Simulation summary

| crystal | symmetry | method | result |
|---|---|---|---|
| NpCeN₂Te | I4mm, No. 107 | r²SCAN | unit cell volume (Z = 2) 202.2 Å³ |
| AsP | R3̄m, No. 166 | rVV10 | volume of the unit cell (hexagonal axes) 256.7 Å³; number of atoms in the cell 12; volume per atom 21.39 Å³ |
| Sn₃Mg₂Se₅S₃ | P2₁3, No. 198 | r²SCAN+rVV10 | unit cell volume (52 atoms) 1252 Å³ |
| Sc3Te2Se2 | C2/m | GGA-PBEsol | unit cell volume 338.4 Å³; number of atoms in the cell 14 |
| zirconium titanium arsenide ZrTiAs | I4/mmm, No. 139 | r²SCAN | cell volume V (Z = 4) 212.4 Å³ |
| scandium indium gallium nitride Sc₂InGaN₄ | Cmmm, No. 65 | LDA | volume of the conventional unit cell 173.5 Å³; number of formula units Z 2; volume per atom 10.84 Å³ |
| BaThO3 | Pnma | r²SCAN | volume of the conventional unit cell 365.6 Å³; number of formula units Z 4 |
| intermetallic Fe₂Al₃ | I4/mmm, No. 139 | r²SCAN | volume of the conventional unit cell 124.2 Å³; number of atoms in the cell 10 |